PBEsol+SOC gives PdFe₇ in I4/mmm, no. 139 (remark: another spin order may be lower) a total magnetization of 18.80 μB per formula unit.
DFT-PBEsol predicts that HfPbCa₂O₆ in P2₁/m, no. 11 has a total magnetization of 0.00 μB per formula unit.
r2SCAN+U predicts that CsHgCoF6 in I-4m2 has a total magnetization of 0.00 μB per formula unit.
PBEsol+U predicts that RhPrSi in P4/nmm, no. 129 (remark: other calculations of this phase find no net moment) has a total magnetization of 0.80 μB per formula unit.
DFT-r2SCAN predicts that Ti₂AlO₄N in Cmcm, no. 63 has a total magnetization of 0.00 μB per formula unit.
DFT-HSE06 predicts that BeCd₄Se₅ in I4̄, no. 82 has a total magnetization of 0.00 μB per formula unit.
DFT-r2SCAN gives Sr2GaZrS5 in Cmc21 a total magnetization of 0.00 μB per formula unit.
DFT-r2SCAN predicts that SnZn₂GeAs₄ in I4̄, no. 82 has a total magnetization of 0.00 μB per formula unit.
DFT-r2SCAN predicts that L10 NiFe in P4/mmm has a total magnetization of 3.43 μB per formula unit.
r2SCAN+rVV10 gives HgS in I4₁/acd, no. 142 a total magnetization of 0.00 μB per formula unit.
r2SCAN+U predicts that Al₂MnCaO₆ in P3₁12, no. 151 has a total magnetization of 0.00 μB per formula unit.
TM gives Ni₈Ru in I4/mmm, no. 139 a total magnetization of 6.32 μB per formula unit.
vdW-DF3-opt2 predicts that OsLa₂I₂ in R3̄m, no. 166 has a total magnetization of 0.00 μB per formula unit.
DFT (LDA) gives NbCrLiO₄ in Imma, no. 74 (remark: another spin order may be lower) a total magnetization of 2.42 μB per formula unit.
DFT-r2SCAN predicts that TiV2C3 in Immm has a total magnetization of 0.00 μB per formula unit.
DFT-r2SCAN predicts that Be₄TcTi in F4̄3m, no. 216 has a total magnetization of 0.15 μB per formula unit.
DFT-r2SCAN predicts that AlNi₃U₂ in P6₃/mmc, no. 194 (remark: another spin order may be lower) has a total magnetization of 3.31 μB per formula unit.
DFT-r2SCAN gives Tl₂Pd₆Na₃ in Pmm2, no. 25 a total magnetization of 0.00 μB per formula unit.
DFT-r2SCAN gives Li4Sc3Zr7Ir8Cu3Sn6Sb4 in Pm a total magnetization of 0.00 μB per formula unit.
DFT-r2SCAN predicts that MnCo₃Na₃O₈ in R3̄m, no. 166 (remark: other calculations of this phase find no net moment) has a total magnetization of 3.0 μB per formula unit.
DFT-PBEsol predicts that V3Ti2Ge3 in P63/mcm (remark: another spin order may be lower) has a total magnetization of 2.50 μB per formula unit.
r2SCAN+U predicts that NpYTl₂Cl₈ in P2/m, no. 10 has a total magnetization of 4.00 μB per formula unit.
r2SCAN+rVV10 gives Au₂CuBr₆ in P2₁/c, no. 14 a total magnetization of 0.00 μB per formula unit.
DFT-r2SCAN gives CdIn2S4 in Fd-3m a total magnetization of 0.00 μB per formula unit.